DFT results

[MS0] LiCaCl3 (R3c) (remark: doubtful): CBM effective mass = 0.48 m₀
[DFT (r2SCAN)] Ca2TiPt4Si3 (P-4m2): electronic density of states N(E_F) with SO coupling = 0.67 per eV per atom, cohesive energy including spin-orbit coupling = 5.35 eV per atom